crystal & symmetry & theory & result \\
\hline
Rb$_{2}$Cu$_{2}$AuBr$_{6}$ & C2/m & r2SCAN+rVV10 & density of states at the Fermi energy including spin-orbit interaction 0.22 per eV per atom \\
In$_{2}$GaBi & P2$_{1}$/m & r2SCAN+rVV10 & density of states at the Fermi energy including spin-orbit interaction 0.48 per eV per atom \\
Sr2Au4Ga3Ge & P-4m2 & r2SCAN & density of states at the Fermi energy including spin-orbit interaction 0.38 per eV per atom \\
Ni$_{2}$Pd$_{9}$Bi & P4/mmm & r2SCAN & density of states at the Fermi energy including spin-orbit interaction 0.88 per eV per atom \\
Tm$_{3}$Ir$_{3}$Ga$_{8}$ & Immm & r2SCAN & density of states at the Fermi energy including spin-orbit interaction 0.42 per eV per atom \\
Ba$_{2}$Ga$_{5}$Sn$_{3}$ & P$\bar{4}$m2 & r2SCAN & density of states at the Fermi energy including spin-orbit interaction 0.29 per eV per atom \\
BaAg2AuZn & Imm2 & r2SCAN & density of states at the Fermi energy including spin-orbit interaction 0.47 per eV per atom \\
Ag$_{3}$Au$_{3}$In & P6$_{3}$/m & r2SCAN & density of states at the Fermi energy including spin-orbit interaction 0.26 per eV per atom \\
MnTa2Se6 & C2/m & r2SCAN+rVV10 & density of states at the Fermi energy including spin-orbit interaction 0.41 per eV per atom \\
Sr2Au2Sb & Immm & r2SCAN+rVV10 & density of states at the Fermi energy including spin-orbit interaction 0.37 per eV per atom \\
Ag2SbSe3 & Cmc21 & r2SCAN+rVV10 & density of states at the Fermi energy including spin-orbit interaction 0.59 per eV per atom \\
La$_{2}$Pt$_{4}$Zn$_{3}$Al & P$\bar{4}$m2 & r2SCAN & density of states at the Fermi energy including spin-orbit interaction 0.48 per eV per atom; cohesive energy E$_{c}$ including the spin-orbit interaction 4.56 eV per atom \\
Pd$_{12}$Cu$_{5}$Au & C2/m & r2SCAN & density of states at the Fermi energy including spin-orbit interaction 1.07 per eV per atom \\
Rb$_{2}$Np$_{2}$S$_{5}$ & Cmce & r2SCAN+rVV10 & density of states at the Fermi energy including spin-orbit interaction 0.04 per eV per atom \\
Ca$_{2}$Au$_{2}$Bi & P4/mbm & r2SCAN+rVV10 & density of states at the Fermi energy including spin-orbit interaction 0.36 per eV per atom \\
HfTa$_{4}$Nb$_{5}$ & P4/mmm & r2SCAN & density of states at the Fermi energy including spin-orbit interaction 1.41 per eV per atom; cohesive energy E$_{c}$ including the spin-orbit interaction 6.75 eV per atom \\
Sr$_{3}$LaAl$_{3}$TaO$_{12}$ & Cmmm & r2SCAN & density of states at the Fermi energy including spin-orbit interaction 0.27 per eV per atom \\
La$_{8}$CoRhAu$_{2}$ & P2/m & r2SCAN & density of states at the Fermi energy including spin-orbit interaction 1.06 per eV per atom \\
KNp$_{2}$Se$_{6}$ & Immm & r2SCAN+rVV10 & density of states at the Fermi energy including spin-orbit interaction 0.47 per eV per atom \\
SrRh$_{6}$SbAs$_{3}$ & P$\bar{6}$m2 & r2SCAN & density of states at the Fermi energy including spin-orbit interaction 0.53 per eV per atom \\
EuSn$_{3}$ & Pm$\bar{3}$m & r2SCAN & density of states at the Fermi energy including spin-orbit interaction 0.32 per eV per atom \\
anti-ThCr2Si2-type Er$_{2}$BiO$_{2}$ & I4/mmm & r2SCAN & density of states at the Fermi energy including spin-orbit interaction 0.10 per eV per atom \\
BaAu$_{6}$Al & P4/mmm & r2SCAN & density of states at the Fermi energy including spin-orbit interaction 0.42 per eV per atom \\
La$_{8}$Sn$_{5}$P & I$\bar{4}$ & r2SCAN & density of states at the Fermi energy including spin-orbit interaction 0.81 per eV per atom \\